Calculated properties

MgGeN2 in No. 166, uniaxial strain ε = +1.6% along [0001] by PBEsol -> V/N 9.6 Å³ per atom